crystal & symmetry & method & result \\
\hline
TiGeVO6 & P4_2nm & hybrid DFT (HSE06) & calculated band gap 3.04 eV \\
double perovskite Ba2ScSbO6 & - & DFT (PBEsol) & volume 13.7 Å³ per atom \\
C18H10CuN4O4 & P-1 & hybrid DFT (HSE06) & sizes of the largest moments within atomic spheres (Cu) 0.75 μB \\
C10H16ClN & P2_1 & r2SCAN+rVV10 & electrons per atom (filled shells, C 2p) 3.0; band centre from the valence band top (filled shells, C 2p) -4.13 eV; electrons per atom (filled shells, H 1s) 0.7; band centre from the valence band top (filled shells, H 1s) -4.93 eV; electrons per atom (filled shells, N 2p) 3.5; band centre from the valence band top (filled shells, N 2p) -6.70 eV \\